When AlCuTa (space group Amm2) is calculated with DFT-r2SCAN, the unscreened Drude plasma energy is 2.49 eV, the lowest unscreened intraband plasma energy over electric-field directions is 2.03 eV, the energy of the lowest plasmon mode is 18.62 eV, the plasmonic quality factor −ε_1/ε_2 at 633 nm is 0.16, the solar absorptance α_s (opaque) is 41 % and the daylight transmission at 10 nm thickness is 24 %.
We ran DFT-r2SCAN on Th2N2Se (space group P6_3/mmc) and found that its average volume per atom is 20 Å³/atom.
We ran r2SCAN + SOC on KLiCoO3 (space group Cmcm) and found that its μ_orb of Co (spins ∥ c) is 0.042 μB and its orbital moment μ_L of Co for spins parallel to the a axis is 0.040 μB.
When CdCu2SiTe2Se2 (space group Fmm2) is calculated with r2SCAN+rVV10, the root-mean-square displacement of selenium atoms along a at 298 K is 0.106 Å, the rms displacement of Se along the b axis at 298 K is 0.109 Å and the square root of the c-axis mean-square displacement (MSD) of Se at 298 K is 0.111 Å.
When ZrTiW4 (space group F-43m) is calculated with DFT (LDA), the density of states N(E) averaged over approximately E_F ± 0.2 eV is 0.468 states/eV per atom.
We ran DFT-r2SCAN on a (20-1)-oriented surface of Ga3PdSc3 (space group C2/m) and found that its surface energy per unit area is 1.1 J/m2.
When Fe_i in amorphous Ta–O (28.6 at.% Ta and 71.4 at.% O) (mean of the individual site values) is calculated with DFT-HSE06 (remark: this method failed its lab check; a learned potential made the glass), the effective U for charge state +2 is 2.10 eV.
We ran DFT-HSE06 on Zn2MgAs2 (space group P-3m1) and found that its computed minimum direct band gap is 1.60 eV.
When Ti2Hf (space group P-62m) is calculated with HISS, the computed energy band gap is 0.0 eV.
We ran HLE17 on AgCu3Zr2Ge4 (space group C222) and found that its computed energy band gap is 0.0 eV.
We ran DFT-r2SCAN on Nb3MoMn8 (space group P1) and found that its logarithmic volume derivative of the magnetic moment is 1.66 and its bulk modulus B is 118 GPa.
When InPtLa (space group Pnma) is calculated with DFT-r2SCAN, the density of electronic states at ε_F is 0.50 per eV per atom.